{"formula": "ScGa3O6", "sg": "R3", "xc": "a search for hops corrected in HSE06 (with a learned potential, which alone relaxed some or all structures)", "copper interstitial migration energy along the most favorable pathway (HSE06) [eV]": 1.109}